PET-OMat-S (machine-learned potential) run on Zn₂Mg₂STe₃ (space group Pm) finished: conventional cell volume (8 atoms) = 234.4 Å³
r²SCAN run on TiZnN₂ (space group I4̄2d) finished: conventional cell volume (Z = 4) = 191.2 Å³
HSEsol run on Cd11Zn4PtTe16 (space group I-42m) finished: conventional cell volume (Z = 2) = 2026 Å³
vdW-DF2 run on rock-salt InN (space group Fm-3m) finished: conventional cell volume (Z = 4) = 116.7 Å³